First-principles data

compound  symmetry  theory  absorption of a small sphere in water (400 to 700 nm) [μm²/μm³]  absorption of a small sphere in water (700 to 1350 nm) [μm²/μm³]
Mn2AlC  R3m  r2SCAN  12  4.9
NiIr4CuGa2  P4/mmm  r2SCAN  14  5.5
SrY2Zn6  P6/mmm  r2SCAN  34  5.0
YPt2Zn3  Immm  r2SCAN  20  4.2
HfPtCuAl  F-43m  r2SCAN  14  3.0
LaYIr2Al  Imm2  r2SCAN  14  5.4
LaIrGaN  P4/nmm  r2SCAN  14  16
La2Ni3CuAs4  P-4m2  r2SCAN  15  7.7